## monoclinic Ir7Ni3 in #12
GGA-PBEsol results
a-axis length: 13.51 Å
b lattice parameter: 3.750 Å
c-axis length: 5.294 Å
density: 19.25 g/cm³
avg. NN distance rNN: 2.605 Å
β angle of the conventional unit cell: 102.0 deg

## monoclinic Ba2Cu3AgO4 in #12, uniaxial [010] strain of +2%
DD-RSH-CAM+SOC results
calculated lowest direct band-gap energy E_dir: 3.563 eV

## orthorhombic LaCo2B6 in #71
r²SCAN results
imaginary dielectric function ε2 (interband only) at 3 eV: 10
imaginary dielectric function ε2 (interband only) at 5 eV: 9.4

## MgPt in P4/mmm
r²SCAN results
reflectivity at 450 nm: 61 %
reflectivity at 550 nm: 61 %
reflectivity at 633 nm: 64 %
reflectivity at 650 nm: 64 %

## orthorhombic La2AgSi3 in #69
r²SCAN results
C44: 58.4 GPa
C55: 68.0 GPa
C66: 57.0 GPa

## monoclinic CsK3Mg2Sn2 in #6, 119Sn Mössbauer spectrum
r²SCAN results
mean isomer shift δ with respect to CaSnO3 or SnO2: 2.08 mm/s

## monoclinic Fe2OF2 in #15
r²SCAN+U results
Fe 3d electron count per atom (filled states): 6.2
iron 3d band centre (filled states only, valence band top at zero): -3.40 eV
O 2p electron count per atom (filled states): 5.3
oxygen 2p band centre (filled states only, valence band top at zero): -3.82 eV
F 2p electron count per atom (filled states): 5.7
fluorine 2p band centre (filled states only, valence band top at zero): -5.87 eV

## PtO2(O2) in C2/m
r²SCAN+rVV10 results
formation enthalpy: -0.38 eV atom⁻¹

## Zr2MnRu5Si2 in P4/mbm
r²SCAN results
formation enthalpy: -0.65 eV atom⁻¹

## orthorhombic Rb2GeP2 in #72
r²SCAN+rVV10 results
phosphorus 3p band centre (filled states only, valence band top at zero): -1.93 eV

## orthorhombic Ta4WMo3 in #69
EAM (force field) results
Hill shear modulus: 91.12 GPa
Young's modulus E in the Hill approximation: 240.5 GPa
highest zone-center phonon frequency of the computed cell: 236.6 cm^-1
configurational energy (Pmmm ordering taken as zero): -0.197 meV per atom
Poisson's ratio (Hill): 0.320
speed of sound (longitudinal, polycrystalline): 4.818 km/s

## hexagonal Zr5NiSn3 in #193
r²SCAN results
plasma frequency ωp: 2.89 eV
RMS Fermi velocity: 2.77 ×10⁵ m/s
λ × ρ0: 17.8 ×10⁻¹⁶ Ω m²
minimum plasma frequency: 1.97 eV
largest principal value of ωp: 4.15 eV
best-axis ρλ: 9.50 ×10⁻¹⁶ Ω m²